Simulation summary

Crystal	Symmetry	Theory	Remark	Result
rhombohedral ytterbium iron oxide YbFe2O4	R-3m	vdW-DF2	in its own antiferromagnetic order	magnetic moment 0.00 Bohr magnetons per atom
tetragonal Co-Pt-Ni compound CoPt3Ni12	P4/mmm	EAM (force field)	-	bulk modulus K 202 GPa